Task: estimate the r2SCAN+rVV10 result for RbPuSn2Br8 (space group P-1).
Answer: saturation magnetisation μ_0M_s 0.14 T

Q: What does r²SCAN give for CoSbSe (space group P2/m)?
A: The saturation magnetisation μ_0M_s is 0.041 T and the spin polarization at EF is -14 %.